Computed values

monoclinic Fe23CoSbS47 (Pm, no. 6) was studied in r²SCAN, where its total spin moment equals 0.00 μB/formula unit.
monoclinic CoFI (P21/m, no. 11) was studied in rVV10 (remark: another spin order may be lower), where its total spin moment equals 2.93 μB/formula unit.
Within GGA-PBE, marcasite-type cobalt ditelluride (remark: doubtful) is found to have a total spin moment of 0.63 μB/formula unit.
Within SOGGA11, Cu2FeSiSe4 (Fmm2) (remark: not the ground state) is found to have a total spin moment of 3.98 μB/formula unit.
Within r²SCAN, tetragonal Sc-Zr-Fe compound ScZrFe2 (P4/mmm, no. 123) is found to have a total spin moment of 2.69 μB/formula unit.
tetragonal silver dysprosium oxide (AgDyO2) (I41/amd, no. 141) was studied in HSE03 (remark: another spin order may be lower), where its total spin moment equals 5.0 μB/formula unit.
Within r²SCANh, tetragonal lithium silver aluminum sulfide (LiAgAl2S4) (I-4, no. 82) is found to have a total spin moment of 0.00 μB/formula unit.
Within GGA-PBE, tetragonal Y-Co-Al-Sn compound YCo4Al4Sn4 (I4/mmm, no. 139) is found to have a total spin moment of 0.00 μB/formula unit.